Q: What does r2SCAN+rVV10 give for Sn3Bi2As6 [R3m]?
A: The ρ<sub>calc</sub> is 7.41 g/cm^3.

Task: estimate the r²SCAN result for Cu<sub>2</sub>Ga<sub>2</sub>La [I4/mmm, no. 139].
Answer: ρ<sub>calc</sub> 7.32 g/cm^3, bulk modulus (K) 91.5 GPa, longitudinal speed of sound 4.31 km/s, transverse sound velocity 2.13 km/s, Debye-averaged speed of sound 2.39 km/s and Debye temperature 269 K